{"formula": "ZrP2Se6", "sg": "P42/m", "xc": "r2SCAN+rVV10", "calculated least direct gap [eV]": 1.44}
{"formula": "Mn4Co8Al3Ge", "sg": "R-3m", "xc": "r2SCAN with spin–orbit coupling", "magnetic anisotropy constant [MJ/m³]": -0.047, "magnetic anisotropy energy [meV per magnetic atom]": -0.0044, "spin magnetisation [T]": 1.11}
{"formula": "LuZnSn2 intermetallic", "sg": "#129", "xc": "DFT (r2SCAN)", "resistivity at 300 K (a) [μΩ cm]": 21, "resistivity at 300 K (c) [μΩ cm]": 45}
{"formula": "Hf5Ti intermetallic", "sg": "#44", "xc": "DFT (r2SCAN)", "mean Bader charge (Hf) [e]": -0.05, "mean Bader charge (Ti) [e]": 0.26}